DFT results

crystal	space group	case	functional	result
IF$_{3}$	Cmc2$_{1}$	at 2 GPa	rVV10	longest distance from F to its first shell of neighbours 2.510 Å; change in volume -8.110 %
Na$_{3}$TaF$_{8}$	C2/c	-2% biaxial strain in the (100) plane	r2SCAN	longest distance from F to its first shell of neighbours 2.511 Å; strain normal to the (100) plane 1.491 %